Simulation summary

When cubic BaSrMgTeO<sub>6</sub> (space group F-43m, No. 216) is calculated with DFT-r2SCAN, the band edge's slope at 300 K (valence edge at a fixed lattice) is 0.32 meV/K, the band edge's zero point shift (valence edge at a fixed lattice) is 254 meV and the band edge's shift at 300 K (valence edge at a fixed lattice) is 301 meV.

When rhombohedral PrCuO<sub>2</sub> (space group R-3m, No. 166) is calculated with DFT-r2SCAN, the band edge's slope at 300 K (valence edge at a fixed lattice) is 0.27 meV/K, the band edge's zero point shift (valence edge at a fixed lattice) is 158 meV and the band edge's shift at 300 K (valence edge at a fixed lattice) is 200 meV.

We ran DFT-r2SCAN on orthorhombic Te<sub>2</sub>SO<sub>7</sub> (space group Pmn2<sub>1</sub>, No. 31) and found that its band edge's slope at 300 K (valence edge at a fixed lattice) is 0.66 meV/K, its band edge's zero point shift (valence edge at a fixed lattice) is 267 meV and its band edge's shift at 300 K (valence edge at a fixed lattice) is 410 meV.